Calculated properties

Task: estimate the PET-OMAD-S (machine-learned potential) result for Ru6 W1 [Immm, orthorhombic].
Answer: volume of the unit cell 194.1 Å³ and number of formula units Z 2

Q: What does r2SCAN meta-GGA give for Ag1 Ba3 Ga4 [Pmmn, orthorhombic]?
A: The volume of the unit cell is 485.9 Å³ and the number of atoms in the cell is 16.

Task: estimate the MACE-MPA-0+D3(BJ) (machine-learned potential) result for hafnon (HfSiO4).
Answer: volume of the unit cell (24 atoms) 260.4 Å³ and volume per atom 10.85 Å³

Q: What does PBE+D3 give for Ir1 Sn1 Zr1 [P-62c, hexagonal]?
A: The volume of the unit cell (18 atoms) is 339.7 Å³.